Computed values

With DFT-r2SCAN, we obtain for Pd2ZnIn2 (P-3m1) a density of states at the Fermi level of 0.29 per eV per atom.
Calculations on intermetallic La2Pd4InAl3 (P-4m2) with DFT-r2SCAN yield a density of states at the Fermi level of 0.67 per eV per atom.
With DFT-r2SCAN, we obtain for intermetallic Pd8Zn2Al (C2/m) a density of states at the Fermi level of 0.32 per eV per atom.
Calculations on intermetallic Y6Ag16Al7 (Fm-3m) with DFT-r2SCAN yield a density of states at the Fermi level of 0.44 per eV per atom.
With DFT-r2SCAN, we obtain for iron monoaluminide (Imma) a density of states at the Fermi level of 0.41 per eV per atom.
Calculations on PrMgRh (Pnma) with DFT-r2SCAN yield a density of states at the Fermi level of 0.48 per eV per atom.
Calculations on the manganese rhodium arsenide Mn3RhAs4 (P2/m) with DFT-r2SCAN yield a density of states at the Fermi level of 0.34 per eV per atom.
With DFT-r2SCAN, we obtain for intermetallic MgTiZn4 (Pmmm) a density of states at the Fermi level of 0.30 per eV per atom.
With DFT-r2SCAN, we obtain for Ti4CBi2 (I4/mmm) a density of states at the Fermi level of 0.48 per eV per atom.
With DFT-r2SCAN, we obtain for the scandium platinum silicide ScPt2Si2 (C2/m) a density of states at the Fermi level of 0.31 per eV per atom.
With DFT-r2SCAN, we obtain for CaYPt (P-62m) a density of states at the Fermi level of 1.04 per eV per atom.
With DFT-r2SCAN, we obtain for intermetallic NbNi6Zn (P4/mmm) a density of states at the Fermi level of 0.51 per eV per atom.